First-principles data

Crystal & Space group & Functional & Unit cell volume [Å³] & Number of atoms in the cell & Volume per atom [Å³] \\
\hline
germanium(IV) oxide & P6$_3$/mmc & DFT-LDA & 251.5 & 12 & 20.96 \\